Calculated properties

BiAlSe (P21/m)
functional: r2SCAN+rVV10
vibrational entropy (50 K): 24.6 J/(mol K)
vibrational entropy (100 K): 51.6 J/(mol K)
vibrational entropy (200 K): 91.2 J/(mol K)
vibrational entropy (298 K): 117.9 J/(mol K)
vibrational entropy (600 K): 168.3 J/(mol K)
vibrational entropy (1000 K): 206.1 J/(mol K)

monoclinic Ti$_{2}$CoAs (P2$_{1}$/m)
functional: r2SCAN
energy above hull: 113 meV/atom
cohesive energy: 4.91 eV/atom
states at Fermi level: 0.64 per eV per atom
unenhanced Sommerfeld coefficient: 6.04 mJ/(mol K²)
density: 6.45 g/cm³

monoclinic CuInF$_{5}$ (C2/c)
functional: r2SCAN
isochoric heat capacity (50 K): 34.3 J/(mol K)
isochoric heat capacity (100 K): 79.1 J/(mol K)
isochoric heat capacity (200 K): 128.1 J/(mol K)
isochoric heat capacity (298 K): 149.1 J/(mol K)
isochoric heat capacity (600 K): 167.3 J/(mol K)
isochoric heat capacity (1000 K): 171.5 J/(mol K)

Sr3Pd7Pt2 (R-3m)
functional: r2SCAN
energy above hull: 69 meV/atom
cohesive energy: 4.33 eV/atom
states at Fermi level: 0.92 per eV per atom
unenhanced Sommerfeld coefficient: 26.2 mJ/(mol K²)
density: 9.97 g/cm³
formation energy with spin-orbit coupling: -0.535 eV/atom

orthorhombic BaSr$_{3}$Ca$_{4}$ (Immm)
functional: r2SCAN
energy above hull: 82 meV/atom
cohesive energy: 1.90 eV/atom
states at Fermi level: 0.75 per eV per atom
unenhanced Sommerfeld coefficient: 14.08 mJ/(mol K²)
density: 2.29 g/cm³

tetragonal V$_{3}$S (P4$_{2}$/nbc)
functional: r2SCAN
energy above hull: 32 meV/atom
cohesive energy: 4.87 eV/atom
states at Fermi level: 0.63 per eV per atom
unenhanced Sommerfeld coefficient: 5.92 mJ/(mol K²)
density: 6.17 g/cm³

monoclinic Ba$_{8}$In$_{2}$Ga (C2/m)
functional: r2SCAN
cohesive energy: 2.52 eV/atom
states at Fermi level: 0.53 per eV per atom
unenhanced Sommerfeld coefficient: 13.9 mJ/(mol K²)
density: 4.60 g/cm³

triclinic NaFe$_{2}$(HPO$_{4}$)(PO$_{4}$) (P-1)
functional: r2SCAN+U
isochoric heat capacity (50 K): 50 J/(mol K)
isochoric heat capacity (100 K): 109 J/(mol K)
isochoric heat capacity (200 K): 182 J/(mol K)
isochoric heat capacity (298 K): 227 J/(mol K)
isochoric heat capacity (600 K): 295 J/(mol K)
isochoric heat capacity (1000 K): 323 J/(mol K)

tetragonal HfTiGe (P4/nmm)
functional: PBEsol+DMFT
electronic heat capacity coefficient γ: 6.975 mJ/(mol K²)

trigonal NaLiNb$_{2}$Se$_{4}$ (P-3m1)
functional: r2SCAN
vibrational entropy (50 K): 16.0 J/(mol K)
vibrational entropy (100 K): 67.2 J/(mol K)
vibrational entropy (200 K): 165.6 J/(mol K)
vibrational entropy (298 K): 236.8 J/(mol K)
vibrational entropy (600 K): 370.4 J/(mol K)
vibrational entropy (1000 K): 471.2 J/(mol K)

K4IrO4 (C2/m)
functional: r2SCAN
vibrational entropy (50 K): 29.7 J/(mol K)
vibrational entropy (100 K): 92.7 J/(mol K)
vibrational entropy (200 K): 195.3 J/(mol K)
vibrational entropy (298 K): 269.1 J/(mol K)
vibrational entropy (600 K): 413.1 J/(mol K)
vibrational entropy (1000 K): 524.7 J/(mol K)

NiCu4 (I4/m), (110) surface, 7.9 Å film
functional: PBEsol+DMFT
electronic heat capacity coefficient γ: 7.915 mJ/(mol K²)

amorphous (Ti$_{0.65}$Zr$_{0.27}$Si$_{0.08}$)O$_{2}$
functional: r2SCAN+rVV10
remark: a learned potential made the glass
vibrational entropy at 300 K: 2.06 k_B per atom
zero-point energy: 75.7 meV/atom

orthorhombic CaCu$_{2}$O$_{3}$ (Pmmn)
functional: r2SCAN
isochoric heat capacity (50 K): 19.8 J/(mol K)
isochoric heat capacity (100 K): 54.6 J/(mol K)
isochoric heat capacity (200 K): 100.8 J/(mol K)
isochoric heat capacity (298 K): 121.8 J/(mol K)
isochoric heat capacity (600 K): 141.6 J/(mol K)
isochoric heat capacity (1000 K): 146.4 J/(mol K)

Ta2Nb3O12 (Pbcn)
functional: r2SCAN
energy above hull: 98 meV/atom
cohesive energy: 6.94 eV/atom
states at Fermi level: 0.32 per eV per atom
unenhanced Sommerfeld coefficient: 12.6 mJ/(mol K²)
density: 4.46 g/cm³
formation energy with spin-orbit coupling: -2.860 eV/atom

cubic PdPtAgSb (F-43m)
functional: r2SCAN
energy above hull: 93 meV/atom
cohesive energy: 4.02 eV/atom
states at Fermi level: 0.35 per eV per atom
unenhanced Sommerfeld coefficient: 3.28 mJ/(mol K²)
density: 12.78 g/cm³
formation energy with spin-orbit coupling: -0.189 eV/atom